Formula & Symmetry & Theory & Result \\
\hline
Nb3SI4Cl3 & No. 156 & r2SCAN+rVV10 shifted to the HSE06 gap & long-wavelength index of refraction 2.74; electronic contribution to the dielectric constant 7.49; n at 589 nm 2.81; long-wavelength refractive-index anisotropy 0.505; birefringence (λ = 589 nm) 0.028; direct-transition absorption onset at α = 1 × 10⁴ cm⁻¹ 1.67 eV \\
Cs2ReBr5Cl & No. 107 & r2SCAN+rVV10 shifted to the HSE06 gap & long-wavelength index of refraction 1.94; electronic contribution to the dielectric constant 3.78; n at 589 nm 2.02; long-wavelength refractive-index anisotropy 0.041; birefringence (λ = 589 nm) 0.058; Abbe number 14 \\